Compound, Symmetry, Theory, Direct absorption onset at α = 1 μm⁻¹ [eV], Calculated excess of the optical onset over the energy gap [eV], Direct absorption onset at α = 10 μm⁻¹ [eV], Absorption coefficient at 589 nm from direct transitions [per μm], Theoretical maximum power conversion efficiency of a 0.5 μm thick solar cell from direct absorption [%]
(H3O)Cl·5H2O, No. 57, r²SCAN+rVV10 shifted to the HSE06 gap, 6.87, 0.09, 7.76, 0.00, 0.0
Ba2LaTaO6, No. 12, r²SCAN shifted to the HSE06 gap, 5.40, 0.29, 5.95, 0.00, 0.0